DFT results

crystal  space group  theory  result
ScHfAl4  F-43m, no. 216  r2SCAN  DOS at EF with SOC 0.30 per eV per atom; SOC-corrected cohesive energy 4.58 eV/atom
AmSe2At2  P-1, no. 2  r2SCAN+rVV10  DOS at EF with SOC 0.69 per eV per atom
Sc3Ir2CuAl3  P-62m, no. 189  r2SCAN  DOS at EF with SOC 0.61 per eV per atom; SOC-corrected cohesive energy 5.19 eV/atom
Ba2Au6AlSi  Immm, no. 71  r2SCAN  DOS at EF with SOC 0.31 per eV per atom
LiThBiS  P4/nmm, no. 129  r2SCAN  DOS at EF with SOC 0.006 per eV per atom
Dy2NiSn6  Cmmm  r2SCAN  DOS at EF with SOC 0.32 per eV per atom
Au2TiGa  Fm-3m  r2SCAN  DOS at EF with SOC 0.43 per eV per atom
Ba2Pd2Sb  C2/c, no. 15  r2SCAN+rVV10  DOS at EF with SOC 0.52 per eV per atom
ScHfIn2  Cmmm, no. 65  r2SCAN  DOS at EF with SOC 0.51 per eV per atom
Ca8Mg2Pt  C2/m  r2SCAN  DOS at EF with SOC 0.97 per eV per atom; SOC-corrected cohesive energy 2.50 eV/atom
Na2Cu2CrTe4  C2/m, no. 12  r2SCAN  DOS at EF with SOC 0.28 per eV per atom
ErRhSn  P-62m, no. 189  r2SCAN  DOS at EF with SOC 0.53 per eV per atom
HfTcRhSn  F-43m, no. 216  r2SCAN  DOS at EF with SOC 0.03 per eV per atom
NpIr2P2  P4/nmm, no. 129  r2SCAN  DOS at EF with SOC 0.38 per eV per atom
HfTi2  P6/mmm, no. 191  r2SCAN  DOS at EF with SOC 0.57 per eV per atom; SOC-corrected cohesive energy 5.13 eV/atom
IrOCl3  P4_2/mnm, no. 136  r2SCAN+rVV10  DOS at EF with SOC 0.80 per eV per atom; SOC-corrected cohesive energy 3.37 eV/atom
Tl3Pu2Br8  C2/m  r2SCAN+rVV10  DOS at EF with SOC 0.40 per eV per atom
HfNiRhPd  Pmmm, no. 47  r2SCAN  DOS at EF with SOC 0.59 per eV per atom
TiPdPtZn  F-43m, no. 216  r2SCAN  DOS at EF with SOC 0.63 per eV per atom
La6TeSe3S2  C2/m, no. 12  r2SCAN+rVV10  DOS at EF with SOC 0.58 per eV per atom
Ba2AgSn  P2_1/m, no. 11  r2SCAN  DOS at EF with SOC 0.66 per eV per atom
FePt6Sn  P4/mmm, no. 123  r2SCAN  DOS at EF with SOC 0.45 per eV per atom
Y2Ni4ZnSn3  P-4m2, no. 115  r2SCAN  DOS at EF with SOC 0.64 per eV per atom
V5Mo4Au  P4/mmm, no. 123  r2SCAN  DOS at EF with SOC 0.65 per eV per atom
CaAu4As2  R-3m, no. 166  r2SCAN  DOS at EF with SOC 0.14 per eV per atom
BaCaIr2N2  P-4m2, no. 115  r2SCAN  DOS at EF with SOC 0.31 per eV per atom
ZrPt2Zn2  I4/mmm, no. 139  r2SCAN  DOS at EF with SOC 0.41 per eV per atom; SOC-corrected cohesive energy 4.49 eV/atom
Nb2AuC  P6_3/mmc, no. 194  r2SCAN  DOS at EF with SOC 0.53 per eV per atom
Au6InSn  P4/mmm, no. 123  r2SCAN  DOS at EF with SOC 0.28 per eV per atom
Ta4CuGe  P4/mcc  r2SCAN  DOS at EF with SOC 0.80 per eV per atom
Sc5Ru4Au  P4/mmm, no. 123  r2SCAN  DOS at EF with SOC 0.50 per eV per atom
Pt7AlSi2  I4/mmm, no. 139  r2SCAN  DOS at EF with SOC 0.37 per eV per atom; SOC-corrected cohesive energy 5.61 eV/atom